DFT results

| Formula | Symmetry | Method | Result |
|---|---|---|---|
| MgSnAsP | Cc, #9 | r²SCAN+rVV10 shifted to the HSE06 gap | long-wavelength index of refraction 2.97; ε_∞ 8.80; refractive index at a wavelength of 589 nm 3.52; static electronic birefringence 0.040; optical birefringence at 589 nm 0.068; direct absorption edge (α = 1 μm⁻¹) 1.82 eV |
| Mg₂TcO₄ | Imm2, #44 | r²SCAN shifted to the HSE06 gap | long-wavelength index of refraction 2.10; ε_∞ 4.42; refractive index at a wavelength of 589 nm 2.18; static electronic birefringence 0.351; optical birefringence at 589 nm 0.437; Abbe number 17 |
| La2Mo2O9 | P1 | r²SCAN shifted to the HSE06 gap | long-wavelength index of refraction 2.12; ε_∞ 4.48; refractive index at a wavelength of 589 nm 2.18; static electronic birefringence 0.079; optical birefringence at 589 nm 0.091; Abbe number 26 |
| C₁₂H₁₀CuIN₄ | P1̄, #2 | r²SCAN+rVV10 shifted to the HSE06 gap | long-wavelength index of refraction 1.85; ε_∞ 3.44; refractive index at a wavelength of 589 nm 1.91; static electronic birefringence 0.380; optical birefringence at 589 nm 0.422; Abbe number 19 |
| Cs₂SbHCl₆ | Cm, #8 | r²SCAN+rVV10 shifted to the HSE06 gap | long-wavelength index of refraction 1.85; ε_∞ 3.43; refractive index at a wavelength of 589 nm 1.90; static electronic birefringence 0.119; optical birefringence at 589 nm 0.135; Abbe number 22 |
| Ba₂YNpS₆ | P2₁/c, #14 | r²SCAN+rVV10 shifted to the HSE06 gap | long-wavelength index of refraction 2.52; ε_∞ 6.35; refractive index at a wavelength of 589 nm 3.01; static electronic birefringence 0.031; optical birefringence at 589 nm 0.157; direct absorption edge (α = 1 μm⁻¹) 1.80 eV |
| SrSnSe2 | R-3m | r²SCAN+rVV10 shifted to the HSE06 gap | long-wavelength index of refraction 2.91; ε_∞ 8.47; refractive index at a wavelength of 589 nm 3.35; static electronic birefringence 0.060; optical birefringence at 589 nm 0.131; direct absorption edge (α = 1 μm⁻¹) 2.03 eV |
| Ba₈Zr₃Sb₄O₂₄ | I4/mmm, #139 | r²SCAN shifted to the HSE06 gap | long-wavelength index of refraction 1.97; ε_∞ 3.88; refractive index at a wavelength of 589 nm 2.00; static electronic birefringence 0.003; optical birefringence at 589 nm 0.004; Abbe number 43 |
| HgTiTeO₆ | P3̄1c, #163 | r²SCAN shifted to the HSE06 gap | long-wavelength index of refraction 2.15; ε_∞ 4.64; refractive index at a wavelength of 589 nm 2.23; static electronic birefringence 0.099; optical birefringence at 589 nm 0.105; Abbe number 20 |
| Ba₂MgP₂ | Cmc2₁, #36 | r²SCAN+rVV10 shifted to the HSE06 gap | long-wavelength index of refraction 2.74; ε_∞ 7.52; refractive index at a wavelength of 589 nm 3.30; static electronic birefringence 0.092; optical birefringence at 589 nm 0.246; direct absorption edge (α = 1 μm⁻¹) 1.84 eV |
| Ce₂O₂(CN₂) | P6₃/mmc, #194 | r²SCAN shifted to the HSE06 gap | long-wavelength index of refraction 1.95; ε_∞ 3.81; refractive index at a wavelength of 589 nm 2.01; static electronic birefringence 0.233; optical birefringence at 589 nm 0.230; Abbe number 18 |
| TlBiCdCl6 | P-31c | r²SCAN+rVV10 shifted to the HSE06 gap | long-wavelength index of refraction 1.95; ε_∞ 3.80; refractive index at a wavelength of 589 nm 2.02; static electronic birefringence 0.017; optical birefringence at 589 nm 0.017; Abbe number 20 |
| TlCuNpTe₃ | Cmcm, #63 | r²SCAN+rVV10 shifted to the HSE06 gap | long-wavelength index of refraction 3.33; ε_∞ 11.1; refractive index at a wavelength of 589 nm 3.33; static electronic birefringence 0.285; optical birefringence at 589 nm 0.186; direct absorption edge (α = 1 μm⁻¹) 1.37 eV |
| CsCa₂Br₅ | Immm, #71 | r²SCAN+rVV10 shifted to the HSE06 gap | long-wavelength index of refraction 1.80; ε_∞ 3.23; refractive index at a wavelength of 589 nm 1.83; static electronic birefringence 0.021; optical birefringence at 589 nm 0.024; Abbe number 36 |
| Ga₂I₃ | P2₁/c, #14 | r²SCAN+rVV10 shifted to the HSE06 gap | long-wavelength index of refraction 2.36; ε_∞ 5.59; refractive index at a wavelength of 589 nm 2.54; static electronic birefringence 0.047; optical birefringence at 589 nm 0.069; Abbe number 9.5 |
| NaTl(BH4)2 | R-3m | r²SCAN shifted to the HSE06 gap | long-wavelength index of refraction 1.77; ε_∞ 3.13; refractive index at a wavelength of 589 nm 1.81; static electronic birefringence 0.008; optical birefringence at 589 nm 0.010; Abbe number 30 |
| CsB₃O₃F₂(OH)₂ | P2₁/c, #14 | r²SCAN shifted to the HSE06 gap | long-wavelength index of refraction 1.47; ε_∞ 2.15; refractive index at a wavelength of 589 nm 1.48; static electronic birefringence 0.045; optical birefringence at 589 nm 0.046; Abbe number 90 |
| KSc₂F₇ | Cmmm, #65 | r²SCAN shifted to the HSE06 gap | long-wavelength index of refraction 1.48; ε_∞ 2.20; refractive index at a wavelength of 589 nm 1.49; static electronic birefringence 0.022; optical birefringence at 589 nm 0.023; Abbe number 82 |
| C₉H₇FeO₄ | P1̄, #2 | r²SCAN+rVV10 shifted to the HSE06 gap | long-wavelength index of refraction 1.88; ε_∞ 3.52; refractive index at a wavelength of 589 nm 1.94; static electronic birefringence 0.107; optical birefringence at 589 nm 0.164; Abbe number 16 |
| BaH₂Br₄ | Fdd2, #43 | r²SCAN+rVV10 shifted to the HSE06 gap | long-wavelength index of refraction 1.84; ε_∞ 3.37; refractive index at a wavelength of 589 nm 1.87; static electronic birefringence 0.218; optical birefringence at 589 nm 0.238; Abbe number 32 |
| K₃PtF₇ | P4/mbm, #127 | r²SCAN shifted to the HSE06 gap | long-wavelength index of refraction 1.53; ε_∞ 2.34; refractive index at a wavelength of 589 nm 1.54; static electronic birefringence 0.016; optical birefringence at 589 nm 0.016; Abbe number 54 |
| TlCrO₄F | C2/m, #12 | r²SCAN shifted to the HSE06 gap | long-wavelength index of refraction 2.01; ε_∞ 4.05; refractive index at a wavelength of 589 nm 2.11; static electronic birefringence 0.099; optical birefringence at 589 nm 0.128; Abbe number 13 |
| Ca₂AuSb | Fm3̄m, #225 | r²SCAN+rVV10 shifted to the HSE06 gap | long-wavelength index of refraction 6.11; ε_∞ 37.3; refractive index at a wavelength of 589 nm 3.11; direct absorption edge (α = 1 μm⁻¹) 0.36 eV; calculated blueshift of the absorption onset from the bandgap 0.00 eV; direct absorption edge (α = 10 μm⁻¹) 0.65 eV |
| BaSmCuSe₂S | Cmcm, #63 | r²SCAN+rVV10 shifted to the HSE06 gap | long-wavelength index of refraction 2.55; ε_∞ 6.49; refractive index at a wavelength of 589 nm 2.75; static electronic birefringence 0.075; optical birefringence at 589 nm 0.087; direct absorption edge (α = 1 μm⁻¹) 2.47 eV |